According to r2SCAN, La$_3$Rh$_4$Si$_4$ (space group Immm) (remark: metallic, and in good metals electrons carry most of the heat) has a ratio of bulk modulus to shear modulus of 2.46, a longitudinal sound velocity of 5.20 km/s, a transverse sound velocity of 2.67 km/s, a mean sound speed of 2.99 km/s, a T$_{Debye}$ of 330 K and a minimal lattice thermal conductivity (k$_{min}$) of 0.81 W/(m·K).
According to r2SCAN, β-FeB (remark: metallic, and in good metals electrons carry most of the heat) has a ratio of bulk modulus to shear modulus of 1.44, a longitudinal sound velocity of 8.19 km/s, a transverse sound velocity of 4.92 km/s, a mean sound speed of 5.44 km/s, a T$_{Debye}$ of 805 K and a minimal lattice thermal conductivity (k$_{min}$) of 2.5 W/(m·K).
According to r2SCAN, La$_4$Ni$_2$Al$_5$ (space group P2/m) (remark: metallic, and in good metals electrons carry most of the heat) has a ratio of bulk modulus to shear modulus of 3.35, a longitudinal sound velocity of 3.99 km/s, a transverse sound velocity of 1.84 km/s, a mean sound speed of 2.08 km/s, a T$_{Debye}$ of 215 K and a minimal lattice thermal conductivity (k$_{min}$) of 0.52 W/(m·K).
At the r2SCAN+rVV10 level, Sr4GeAs4 (space group P42/nmc) shows a ratio of bulk modulus to shear modulus of 1.65, a longitudinal sound velocity of 4.29 km/s, a transverse sound velocity of 2.48 km/s, a mean sound speed of 2.76 km/s, a T$_{Debye}$ of 267 K and a minimal lattice thermal conductivity (k$_{min}$) of 0.55 W/(m·K).
According to r2SCAN, Ca$_2$RuAgN (space group P4/mmm) (remark: metallic, and in good metals electrons carry most of the heat) has a ratio of bulk modulus to shear modulus of 1.90, a longitudinal sound velocity of 5.19 km/s, a transverse sound velocity of 2.89 km/s, a mean sound speed of 3.22 km/s, a T$_{Debye}$ of 358 K and a minimal lattice thermal conductivity (k$_{min}$) of 0.85 W/(m·K).
According to r2SCAN, KH$_4$F$_5$ (space group I4$_1$/a) has a ratio of bulk modulus to shear modulus of 2.12, a longitudinal sound velocity of 3.55 km/s, a transverse sound velocity of 1.91 km/s, a mean sound speed of 2.13 km/s, a T$_{Debye}$ of 275 K and a minimal lattice thermal conductivity (k$_{min}$) of 0.77 W/(m·K).
According to r2SCAN, L12 HoAl$_3$ (remark: metallic, and in good metals electrons carry most of the heat) has a ratio of bulk modulus to shear modulus of 1.18, a longitudinal sound velocity of 5.79 km/s, a transverse sound velocity of 3.65 km/s, a mean sound speed of 4.02 km/s, a T$_{Debye}$ of 450 K and a minimal lattice thermal conductivity (k$_{min}$) of 1.0 W/(m·K).
At the r2SCAN level, Rb2In2B2P4O16(OH)2 (space group P-1) shows a ratio of bulk modulus to shear modulus of 1.96, a longitudinal sound velocity of 5.34 km/s, a transverse sound velocity of 2.94 km/s, a mean sound speed of 3.28 km/s, a T$_{Debye}$ of 421 K and a minimal lattice thermal conductivity (k$_{min}$) of 1.2 W/(m·K).
At the r2SCAN level, Hf$_2$ON$_2$ (space group P1) shows a ratio of bulk modulus to shear modulus of 2.08, a longitudinal sound velocity of 5.94 km/s, a transverse sound velocity of 3.21 km/s, a mean sound speed of 3.58 km/s, a T$_{Debye}$ of 457 K and a minimal lattice thermal conductivity (k$_{min}$) of 1.3 W/(m·K).
According to r2SCAN, Mg6RuO8 (space group Fm-3m) has a ratio of bulk modulus to shear modulus of 1.45, a longitudinal sound velocity of 8.21 km/s, a transverse sound velocity of 4.92 km/s, a mean sound speed of 5.45 km/s, a T$_{Debye}$ of 752 K and a minimal lattice thermal conductivity (k$_{min}$) of 2.2 W/(m·K).
According to r2SCAN, V6MnNi (space group Pm-3) (remark: metallic, and in good metals electrons carry most of the heat) has a ratio of bulk modulus to shear modulus of 1.77, a longitudinal sound velocity of 6.79 km/s, a transverse sound velocity of 3.85 km/s, a mean sound speed of 4.28 km/s, a T$_{Debye}$ of 547 K and a minimal lattice thermal conductivity (k$_{min}$) of 1.5 W/(m·K).
According to r2SCAN, BaSrZn$_2$O$_2$Se$_2$ (space group P3m1) has a ratio of bulk modulus to shear modulus of 2.12, a longitudinal sound velocity of 4.29 km/s, a transverse sound velocity of 2.31 km/s, a mean sound speed of 2.57 km/s, a T$_{Debye}$ of 274 K and a minimal lattice thermal conductivity (k$_{min}$) of 0.63 W/(m·K).
At the r2SCAN level, ScHfIn$_6$ (space group P4/mmm) (remark: metallic, and in good metals electrons carry most of the heat) shows a ratio of bulk modulus to shear modulus of 3.28, a longitudinal sound velocity of 3.49 km/s, a transverse sound velocity of 1.62 km/s, a mean sound speed of 1.83 km/s, a T$_{Debye}$ of 193 K and a minimal lattice thermal conductivity (k$_{min}$) of 0.47 W/(m·K).
At the r2SCAN level, Ba$_3$In(BO$_3$)$_3$ (space group R$\bar{3}$) shows a ratio of bulk modulus to shear modulus of 2.12, a longitudinal sound velocity of 5.19 km/s, a transverse sound velocity of 2.79 km/s, a mean sound speed of 3.12 km/s, a T$_{Debye}$ of 386 K and a minimal lattice thermal conductivity (k$_{min}$) of 1.0 W/(m·K).
According to r2SCAN+U, AgNiAuF6 (space group P-31c) has a ratio of bulk modulus to shear modulus of 3.98, a longitudinal sound velocity of 3.44 km/s, a transverse sound velocity of 1.49 km/s, a mean sound speed of 1.68 km/s, a T$_{Debye}$ of 207 K and a minimal lattice thermal conductivity (k$_{min}$) of 0.61 W/(m·K).
At the r2SCAN+rVV10 level, BaZnOTe (space group P6$_3$mc) shows a ratio of bulk modulus to shear modulus of 2.05, a longitudinal sound velocity of 3.84 km/s, a transverse sound velocity of 2.09 km/s, a mean sound speed of 2.33 km/s, a T$_{Debye}$ of 236 K and a minimal lattice thermal conductivity (k$_{min}$) of 0.52 W/(m·K).